Within DFT-PBEsol, Fe1 Pd2 Sc4 Zn1 (#166) is found to have a volume of the conventional unit cell (hexagonal axes, 24 atoms) of 403.9 Å³. Np1 O4 Rh1 (#109) was studied in r²SCAN+U, where its cell volume equals 307.0 Å³ and its number of formula units Z equals 4. Within DFT-PBEsol, ZnTaO3 (Pm-3m) is found to have a conventional cell volume of 61.92 Å³ and a number of atoms in the cell of 5. Au2 Cl5 Cs2 (#121) was studied in rev-vdW-DF2, where its unit cell volume (18 atoms) equals 542.0 Å³ and its volume per atom equals 30.11 Å³.